formula; symmetry; theory; result
Co2 Ni1 Ta1; R3̄m, rhombohedral; DFT (r2SCAN); "unit-cell volume (hexagonal axes) 427.2 Å³; number of formula units Z 9"
C3 Mo2 Ti2; P1̄, triclinic; DFT (PBEsol); "unit-cell volume 78.50 Å³; number of formula units Z 1; volume per atom 11.21 Å³"